r2SCAN+SOC run on TiV3C2P2 (P3m1) finished: unit cell volume = 90.94 Å³, number of formula units Z = 1
PET-OMAD-S (machine-learned potential) run on SrCuAs (P63/mmc) finished: unit cell volume = 130.2 Å³, number of formula units Z = 2, volume per atom = 21.70 Å³
r²SCAN run on Li25Zr12CN23 (Cm) finished: unit cell volume (Z = 2) = 1225 Å³
r2SCAN+U run on CuCo(SeO3)2 (P21/c) finished: unit cell volume (20 atoms) = 229.4 Å³
B1WC run on Ag2HgSnS4 (I-42m) finished: unit cell volume (Z = 2) = 381.6 Å³
PBEsol run on VFe2S4 (Pm) finished: unit cell volume = 210.2 Å³, number of atoms in the cell = 14
HSE12s run on SrMgCu2Ag2 (P-3m1) finished: unit cell volume = 129.6 Å³, number of atoms in the cell = 6
SevenNet-0 (machine-learned potential) run on BiAgSeS (P3m1) finished: unit cell volume (12 atoms) = 320.3 Å³, volume per atom = 26.70 Å³
r²SCAN run on ScZnAl (Immm) finished: unit cell volume (12 atoms) = 212.6 Å³
r²SCAN run on LiCuO2 (P3m1) finished: unit cell volume = 140.0 Å³, number of atoms in the cell = 16
MACE-MPA-0 (machine-learned potential) run on Sr4O2TeSe (Amm2) finished: unit cell volume (Z = 2) = 439.2 Å³
r²SCAN run on Mn2RuGaN (P4/mmm) finished: unit cell volume (5 atoms) = 62.21 Å³
PBEsol run on Co2NiSi6 (P-3m1) finished: unit cell volume (9 atoms) = 114.1 Å³, volume per atom = 12.68 Å³
SevenNet-l3i5 (machine-learned potential) run on CSi2O6 (C2) finished: unit cell volume = 193.8 Å³, number of formula units Z = 2, volume per atom = 10.77 Å³
AM05 run on HfPd6In (P4/mmm) finished: unit cell volume (Z = 1) = 123.8 Å³
HSEsol run on SrCaPd2Al4Si2 (C2) finished: unit cell volume = 372.7 Å³, number of atoms in the cell = 20
r²SCAN run on BaGa4 (I4/mmm) finished: unit cell volume = 223.7 Å³, number of atoms in the cell = 10
BLYP+D3(BJ) run on Cs2Na2HgSb2 (R-3m) finished: unit cell volume (hexagonal axes, Z = 3) = 891.9 Å³, volume per atom = 42.47 Å³
vdW-DF3-opt1 run on Al2Cl2I3Br (P1) finished: unit cell volume = 239.7 Å³, number of atoms in the cell = 8
PBE run on Ge3C (P3m1) finished: unit cell volume (4 atoms) = 71.00 Å³
HSE06 run on Ti2WSi2 (P4/mbm) finished: unit cell volume = 145.3 Å³, number of atoms in the cell = 10
PBEsol run on PdAuCuZn (Pmmm) finished: unit cell volume = 55.90 Å³, number of atoms in the cell = 4, volume per atom = 13.97 Å³
MACE-MPA-0 (machine-learned potential) run on TiTaO4 (P-421m) finished: unit cell volume = 137.8 Å³, number of formula units Z = 2
N12 run on Ge7Si9 (P3m1) finished: unit cell volume = 329.3 Å³, number of formula units Z = 1, volume per atom = 20.58 Å³